DFT results

r²SCAN predicts that Zn$_{2}$Mg$_{4}$Y in Cmmm has an imaginary part of the dielectric constant due to interband transitions at 3 eV of 9.4 and an imaginary part of the dielectric constant due to interband transitions at 5 eV of 2.8.
r2SCAN + spin-orbit coupling predicts that conduction electrons in Ti$_{2}$CeO$_{6}$ in C2/c (remark: The undoped crystal's own electrons and holes change the coefficient by 10 μV/K or more up to 10¹⁹ per cm³ at 900 K, and the second set's often at heavier doping and lower temperature too. Those values hang on the gap, and on giving electrons and holes the same relaxation time. r2SCAN usually makes a gap too narrow. HSE06 gives these bands a gap of 3.08 eV; The electrons are so heavy that they may hop rather than move in bands, which the calculation assumes) has a thermoelectric power (TEP) at 900 K with doping of 1e+18 per cubic centimetre of -77 μV K⁻¹, a thermoelectric power (TEP) at 900 K with doping of 1e+19 per cubic centimetre of -716 μV K⁻¹, a thermoelectric power (TEP) at 900 K with doping of 1e+20 per cubic centimetre of -530 μV K⁻¹ and a thermoelectric power (TEP) at 900 K with doping of 1e+21 per cubic centimetre of -331 μV K⁻¹.
DD-RSH-CAM predicts that a F atom occupying a Se lattice site (FSe) in Ga$_{5}$P$_{3}$Se$_{3}$ in Pmm2 (1b (0, 0.5, 0.26)) (remark: further charges may be stable) has a (+/-) level relative to the valence band maximum of 1.31 eV and a (+/-) level's depth below the conduction band minimum of 0.49 eV.
r²SCAN predicts that IrFePb$_{2}$O$_{8}$ in Cmmm has a formation energy per atom of -1.02 eV per atom.
r²SCAN gives Y6Ni2Ru in Immm a plasma frequency of 1.72 eV, an rms Fermi velocity ⟨v_F²⟩^(1/2) of 1.73 ×10⁵ m/s, a resistivity–mean free path product (ρλ) of 31.7 ×10⁻¹⁶ Ω m², a smallest intraband plasma frequency of 1.40 eV, a ħω_p (max) of 1.98 eV and a ρλ along the most favorable axis of 24.8 ×10⁻¹⁶ Ω m².
r²SCAN predicts that GaAu$_{3}$Sc$_{4}$ in R$\bar{3}$m has a bare intraband plasma frequency ħω_p of 4.38 eV, a lowest principal unscreened plasma frequency of 3.81 eV, a position of the lowest plasmon resonance of 12.39 eV, a percentage of solar radiation absorbed by an opaque slab of 46 %, a visible light transmittance of a 10 nm film of 36 % and a width of the energy range where the principal components of Re ε differ in sign of 0.00 eV.
r²SCAN predicts that NbCoO$_{4}$ in P2/c has a shear modulus of 81 GPa and a Young's modulus E of 218 GPa.
r²SCAN gives a (100)-oriented Y$_{3}$CBi surface in Cmmm a work function of 2.98 eV.
r²SCAN gives TlV2SbO8 in Pnma an effective hole mass parallel to a of 9.1 m₀, a m$_{h}$* (∥ b) of 12 m₀ and a c-axis hole mass m$_{h}$,c of 20 m₀.
TM predicts that Sr2Ag2PAs in P-6m2 (at 4 GPa) has an atomic volume of 22.0 A^3/atom.
r2SCAN+rVV10 and r2SCAN gives W2MoTe4Se2 in P3m1 a Fröhlich polaron coupling constant for holes of 0.069, a polaron binding energy E$_{p}$ (holes) of 2.0 meV and an averaged LO-phonon energy E$_{LO}$ of 29 meV.
r2SCAN + spin-orbit coupling gives conduction electrons in In$_{3}$AgP$_{2}$Se$_{2}$ in P$\bar{4}$m2 (remark: The undoped crystal's own electrons and holes change the coefficient by 10 μV/K or more up to 10¹⁸ per cm³ at 900 K, and the second set's often at heavier doping and lower temperature too. Those values hang on the gap, and on giving electrons and holes the same relaxation time. r2SCAN usually makes a gap too narrow. HSE06 gives these bands a gap of 0.92 eV) a thermoelectric power (TEP) at 900 K with doping of 1e+18 per cubic centimetre of -202 μV K⁻¹ and a thermoelectric power (TEP) at 900 K with doping of 1e+19 per cubic centimetre of -150 μV K⁻¹.